First-principles data

TaNSe (P4/nmm) was studied in r²SCAN, where its cell volume V (6 atoms) equals 83.60 Å³.
MnFeO3(OH) (Pc) was studied in r2SCAN+U, where its cell volume V equals 121.1 Å³ and its number of atoms in the cell equals 14.